Calculated properties

1. FeGeF6 (P-1): r²SCAN+U energy above hull (E_hull) 0.0 meV atom⁻¹, ρ_calc 4.12 g/cc
2. Mg₃WO₆ (Pa-3): DFT (r2SCAN) energy above hull (E_hull) 73 meV atom⁻¹, cohesive energy 5.72 eV atom⁻¹, ρ_calc 4.95 g/cc, formation enthalpy with spin-orbit coupling -2.704 eV atom⁻¹
3. BaAu2GeSe2S2 (C2): r²SCAN+rVV10 energy above hull (E_hull) 30 meV atom⁻¹, cohesive energy 4.00 eV atom⁻¹, ρ_calc 6.56 g/cc, formation enthalpy with spin-orbit coupling -0.800 eV atom⁻¹
4. AgIn₅Te₄Se₄ (P-42m): r²SCAN+rVV10 energy above hull (E_hull) 11 meV atom⁻¹, cohesive energy 3.16 eV atom⁻¹, ρ_calc 5.65 g/cc, formation enthalpy with spin-orbit coupling -0.503 eV atom⁻¹